DFT results

Within r2SCAN, Hf2Pd2Zn3 (C2/m) (remark: metallic, and in good metals electrons carry most of the heat) is found to have a bulk over shear modulus of 2.43, a longitudinal sound speed of 4.47 km/s, a transverse sound speed of 2.31 km/s, a mean sound speed of 2.58 km/s, a Debye temperature of 302 K and a minimum lattice thermal conductivity of 0.78 W/(m K). SrCr$_2$O$_4$ (strontium chromium oxide) (P2$_1$/m) was studied in r2SCAN+U, where its bulk over shear modulus equals 1.94, its longitudinal sound speed equals 7.06 km/s, its transverse sound speed equals 3.90 km/s, its mean sound speed equals 4.35 km/s, its Debye temperature equals 565 K and its minimum lattice thermal conductivity equals 1.6 W/(m K). Within r2SCAN, intermetallic Mg$_2$IrAg (Fm$\bar{3}$m) (remark: metallic, and in good metals electrons carry most of the heat) is found to have a bulk over shear modulus of 3.43, a longitudinal sound speed of 4.12 km/s, a transverse sound speed of 1.89 km/s, a mean sound speed of 2.13 km/s, a Debye temperature of 251 K and a minimum lattice thermal conductivity of 0.69 W/(m K). intermetallic CaIrIn$_2$ (Pnma) was studied in r2SCAN (remark: metallic, and in good metals electrons carry most of the heat), where its bulk over shear modulus equals 2.16, its longitudinal sound speed equals 3.89 km/s, its transverse sound speed equals 2.08 km/s, its mean sound speed equals 2.33 km/s, its Debye temperature equals 246 K and its minimum lattice thermal conductivity equals 0.56 W/(m K). Within r2SCAN, intermetallic Sr$_2$PdCu$_3$Ga$_4$ (P$\bar{4}$m2) (remark: metallic, and in good metals electrons carry most of the heat) is found to have a bulk over shear modulus of 2.69, a longitudinal sound speed of 4.03 km/s, a transverse sound speed of 2.01 km/s, a mean sound speed of 2.25 km/s, a Debye temperature of 251 K and a minimum lattice thermal conductivity of 0.63 W/(m K). intermetallic YZr$_2$Al$_2$ (P4/mbm) was studied in r2SCAN (remark: metallic, and in good metals electrons carry most of the heat), where its bulk over shear modulus equals 1.45, its longitudinal sound speed equals 5.95 km/s, its transverse sound speed equals 3.57 km/s, its mean sound speed equals 3.95 km/s, its Debye temperature equals 419 K and its minimum lattice thermal conductivity equals 0.93 W/(m K). Within r2SCAN, Zr$_2$RhGe$_2$ (zirconium rhodium germanide) (P4/mbm) (remark: metallic, and in good metals electrons carry most of the heat) is found to have a bulk over shear modulus of 1.78, a longitudinal sound speed of 5.87 km/s, a transverse sound speed of 3.33 km/s, a mean sound speed of 3.70 km/s, a Debye temperature of 424 K and a minimum lattice thermal conductivity of 1.0 W/(m K). Ti$_2$Co$_6$C (titanium cobalt carbide) (Fm$\bar{3}$m) was studied in r2SCAN (remark: metallic, and in good metals electrons carry most of the heat), where its bulk over shear modulus equals 1.98, its longitudinal sound speed equals 7.11 km/s, its transverse sound speed equals 3.91 km/s, its mean sound speed equals 4.35 km/s, its Debye temperature equals 591 K and its minimum lattice thermal conductivity equals 1.7 W/(m K). Within r2SCAN, intermetallic Sc$_3$Zr$_2$Bi$_3$ (P6$_3$/mcm) (remark: metallic, and in good metals electrons carry most of the heat) is found to have a bulk over shear modulus of 2.12, a longitudinal sound speed of 4.09 km/s, a transverse sound speed of 2.20 km/s, a mean sound speed of 2.46 km/s, a Debye temperature of 253 K and a minimum lattice thermal conductivity of 0.56 W/(m K). Mn$_2$O$_{24}$P$_6$SnV$_3$ (P1) was studied in r2SCAN+U, where its bulk over shear modulus equals 2.48, its longitudinal sound speed equals 7.89 km/s, its transverse sound speed equals 4.04 km/s, its mean sound speed equals 4.52 km/s, its Debye temperature equals 581 K and its minimum lattice thermal conductivity equals 1.7 W/(m K). Within r2SCAN, NdMo6S8 (R-3) (remark: metallic, and in good metals electrons carry most of the heat) is found to have a bulk over shear modulus of 1.91, a longitudinal sound speed of 5.19 km/s, a transverse sound speed of 2.88 km/s, a mean sound speed of 3.21 km/s, a Debye temperature of 361 K and a minimum lattice thermal conductivity of 0.87 W/(m K). Within r2SCAN+rVV10, gamma-selenious anhydride is found to have a bulk over shear modulus of 1.83, a longitudinal sound speed of 3.51 km/s, a transverse sound speed of 1.97 km/s, a mean sound speed of 2.19 km/s, a Debye temperature of 272 K and a minimum lattice thermal conductivity of 0.72 W/(m K). Within r2SCAN, BaCuO$_6$Se$_2$ (C2/c) is found to have a bulk over shear modulus of 2.51, a longitudinal sound speed of 3.82 km/s, a transverse sound speed of 1.95 km/s, a mean sound speed of 2.18 km/s, a Debye temperature of 254 K and a minimum lattice thermal conductivity of 0.66 W/(m K). Within r2SCAN, intermetallic Zr$_3$Co$_2$Ga$_4$ (P$\bar{6}$) (remark: metallic, and in good metals electrons carry most of the heat) is found to have a bulk over shear modulus of 1.94, a longitudinal sound speed of 5.52 km/s, a transverse sound speed of 3.05 km/s, a mean sound speed of 3.40 km/s, a Debye temperature of 401 K and a minimum lattice thermal conductivity of 1.0 W/(m K). Within r2SCAN+U, Mg2FeMoO6 (P1) is found to have a bulk over shear modulus of 2.33, a longitudinal sound speed of 6.91 km/s, a transverse sound speed of 3.61 km/s, a mean sound speed of 4.04 km/s, a Debye temperature of 547 K and a minimum lattice thermal conductivity of 1.6 W/(m K). TaPd$_6$Te (tantalum palladium telluride) (P4/mmm) was studied in r2SCAN (remark: metallic, and in good metals electrons carry most of the heat), where its bulk over shear modulus equals 3.80, its longitudinal sound speed equals 4.18 km/s, its transverse sound speed equals 1.84 km/s, its mean sound speed equals 2.08 km/s, its Debye temperature equals 245 K and its minimum lattice thermal conductivity equals 0.68 W/(m K). Mo$_3$Se$_2$Te$_6$W (P$\bar{6}$m2) was studied in r2SCAN+rVV10, where its bulk over shear modulus equals 1.34, its longitudinal sound speed equals 3.27 km/s, its transverse sound speed equals 2.00 km/s, its mean sound speed equals 2.21 km/s, its Debye temperature equals 227 K and its minimum lattice thermal conductivity equals 0.48 W/(m K). Within r2SCAN, YScNi$_2$Si$_4$ (yttrium scandium nickel silicide) (Amm2) (remark: metallic, and in good metals electrons carry most of the heat) is found to have a bulk over shear modulus of 2.06, a longitudinal sound speed of 6.76 km/s, a transverse sound speed of 3.67 km/s, a mean sound speed of 4.10 km/s, a Debye temperature of 490 K and a minimum lattice thermal conductivity of 1.3 W/(m K). Co3Ga4 (R-3m) was studied in r2SCAN (remark: metallic, and in good metals electrons carry most of the heat), where its bulk over shear modulus equals 1.86, its longitudinal sound speed equals 5.39 km/s, its transverse sound speed equals 3.02 km/s, its mean sound speed equals 3.36 km/s, its Debye temperature equals 427 K and its minimum lattice thermal conductivity equals 1.2 W/(m K). Within r2SCAN, VPd$_5$As (vanadium palladium arsenide) (P4/mmm) (remark: metallic, and in good metals electrons carry most of the heat) is found to have a bulk over shear modulus of 2.69, a longitudinal sound speed of 5.00 km/s, a transverse sound speed of 2.49 km/s, a mean sound speed of 2.79 km/s, a Debye temperature of 334 K and a minimum lattice thermal conductivity of 0.89 W/(m K). Ba$_2$MnIrO$_6$ (barium manganese iridium oxide) (Fm$\bar{3}$m) was studied in r2SCAN+U, where its bulk over shear modulus equals 1.99, its longitudinal sound speed equals 5.40 km/s, its transverse sound speed equals 2.96 km/s, its mean sound speed equals 3.30 km/s, its Debye temperature equals 412 K and its minimum lattice thermal conductivity equals 1.1 W/(m K). calcium gallium sulfide (CaGa$_2$S$_4$) (Cccm) was studied in r2SCAN, where its bulk over shear modulus equals 1.66, its longitudinal sound speed equals 4.89 km/s, its transverse sound speed equals 2.82 km/s, its mean sound speed equals 3.13 km/s, its Debye temperature equals 332 K and its minimum lattice thermal conductivity equals 0.74 W/(m K). Ru$_5$Al$_4$Ge (ruthenium aluminum germanide) (P4/mmm) was studied in r2SCAN (remark: metallic, and in good metals electrons carry most of the heat), where its bulk over shear modulus equals 2.04, its longitudinal sound speed equals 6.56 km/s, its transverse sound speed equals 3.57 km/s, its mean sound speed equals 3.99 km/s, its Debye temperature equals 501 K and its minimum lattice thermal conductivity equals 1.4 W/(m K). Within r2SCAN, intermetallic Co$_4$RuGa$_5$ (P4/mmm) (remark: metallic, and in good metals electrons carry most of the heat) is found to have a bulk over shear modulus of 1.81, a longitudinal sound speed of 5.75 km/s, a transverse sound speed of 3.25 km/s, a mean sound speed of 3.61 km/s, a Debye temperature of 468 K and a minimum lattice thermal conductivity of 1.3 W/(m K). Within r2SCAN, FeAuO (Cm) (remark: metallic, and in good metals electrons carry most of the heat) is found to have a bulk over shear modulus of 3.39, a longitudinal sound speed of 2.78 km/s, a transverse sound speed of 1.28 km/s, a mean sound speed of 1.44 km/s, a Debye temperature of 177 K and a minimum lattice thermal conductivity of 0.51 W/(m K). K$_2$PdP$_2$ (potassium palladium phosphide) (Cmcm) was studied in r2SCAN+rVV10, where its bulk over shear modulus equals 1.89, its longitudinal sound speed equals 3.87 km/s, its transverse sound speed equals 2.16 km/s, its mean sound speed equals 2.40 km/s, its Debye temperature equals 242 K and its minimum lattice thermal conductivity equals 0.52 W/(m K). Within r2SCAN, BaY$_2$PtO$_5$ (barium yttrium platinum oxide) (P4/mbm) is found to have a bulk over shear modulus of 2.24, a longitudinal sound speed of 5.54 km/s, a transverse sound speed of 2.93 km/s, a mean sound speed of 3.28 km/s, a Debye temperature of 405 K and a minimum lattice thermal conductivity of 1.1 W/(m K). Within r2SCAN, HfZrRh (Cmcm) (remark: metallic, and in good metals electrons carry most of the heat) is found to have a bulk over shear modulus of 2.49, a longitudinal sound speed of 4.57 km/s, a transverse sound speed of 2.34 km/s, a mean sound speed of 2.62 km/s, a Debye temperature of 293 K and a minimum lattice thermal conductivity of 0.72 W/(m K). Within r2SCAN, PdPt2Zn8 (Immm) (remark: metallic, and in good metals electrons carry most of the heat) is found to have a bulk over shear modulus of 4.08, a longitudinal sound speed of 4.06 km/s, a transverse sound speed of 1.75 km/s, a mean sound speed of 1.97 km/s, a Debye temperature of 240 K and a minimum lattice thermal conductivity of 0.70 W/(m K). Ga$_2$BiAs (gallium bismuth arsenide) (P$\bar{4}$m2) was studied in r2SCAN+rVV10, where its bulk over shear modulus equals 1.72, its longitudinal sound speed equals 3.91 km/s, its transverse sound speed equals 2.24 km/s, its mean sound speed equals 2.49 km/s, its Debye temperature equals 247 K and its minimum lattice thermal conductivity equals 0.52 W/(m K). L21 MnNi$_2$Sb was studied in r2SCAN (remark: metallic, and in good metals electrons carry most of the heat), where its bulk over shear modulus equals 5.19, its longitudinal sound speed equals 4.59 km/s, its transverse sound speed equals 1.80 km/s, its mean sound speed equals 2.04 km/s, its Debye temperature equals 253 K and its minimum lattice thermal conductivity equals 0.79 W/(m K). AuBa$_2$GeSi$_2$ (Fmmm) was studied in r2SCAN (remark: metallic, and in good metals electrons carry most of the heat), where its bulk over shear modulus equals 1.40, its longitudinal sound speed equals 4.30 km/s, its transverse sound speed equals 2.60 km/s, its mean sound speed equals 2.87 km/s, its Debye temperature equals 286 K and its minimum lattice thermal conductivity equals 0.59 W/(m K).